Q: What does HSE06 + spin-orbit coupling give for holes in NaTa3N5 (Cmcm)?
A: The thermopower at 600 K for a doping level of 1e+18 cm⁻³ is 8 μV/K, the thermopower at 600 K for a doping level of 1e+19 cm⁻³ is 8 μV/K, the thermopower at 600 K for a doping level of 1e+20 cm⁻³ is 7 μV/K and the thermopower at 600 K for a doping level of 1e+21 cm⁻³ is 1 μV/K.